DFT results

## Ca2Au3Zn5 intermetallic (space group P-4m2)
DFT (r2SCAN) results
dip position in the reflection spectrum: 660 nm
reflectance at the local minimum of the reflection spectrum: 71 %

## SrCaZnGa (space group Amm2)
DFT (r2SCAN) results
dip position in the reflection spectrum: 520 nm
reflectance at the local minimum of the reflection spectrum: 48 %

## lithium plutonium nitride Li2PuN2 (space group P-3m1)
DFT (r2SCAN) results
dip position in the reflection spectrum: 480 nm
reflectance at the local minimum of the reflection spectrum: 20 %

## aluminum germanide Al5Ge (space group Cmmm)
DFT (r2SCAN) results
dip position in the reflection spectrum: 740 nm
reflectance at the local minimum of the reflection spectrum: 85 %

## HfTeSe (space group P21/m)
r2SCAN+rVV10 results
dip position in the reflection spectrum: 390 nm
reflectance at the local minimum of the reflection spectrum: 22 %

## Sc4Pt2Sn intermetallic (space group P63/mmc)
DFT (r2SCAN) results
dip position in the reflection spectrum: 410 nm
reflectance at the local minimum of the reflection spectrum: 36 %

## Ca3Pt4Zn4 intermetallic (space group Immm)
DFT (r2SCAN) results
dip position in the reflection spectrum: 510 nm
reflectance at the local minimum of the reflection spectrum: 51 %

## Fe4CoGa intermetallic (space group P4/mmm)
DFT (r2SCAN) results
dip position in the reflection spectrum: 460 nm
reflectance at the local minimum of the reflection spectrum: 51 %

## barium platinum silver antimonide Ba2Pt4AgSb3 (space group P-4m2)
DFT (r2SCAN) results
dip position in the reflection spectrum: 420 nm
reflectance at the local minimum of the reflection spectrum: 33 %

## La2AgAu6 intermetallic (space group P-3m1)
DFT (r2SCAN) results
dip position in the reflection spectrum: 400 nm
reflectance at the local minimum of the reflection spectrum: 34 %

## Mg5GaSn4 intermetallic (space group P4/mmm)
DFT (r2SCAN) results
dip position in the reflection spectrum: 480 nm
reflectance at the local minimum of the reflection spectrum: 71 %

## gold antimonide Au3Sb (space group Pm-3m)
DFT (r2SCAN) results
dip position in the reflection spectrum: 560 nm
reflectance at the local minimum of the reflection spectrum: 64 %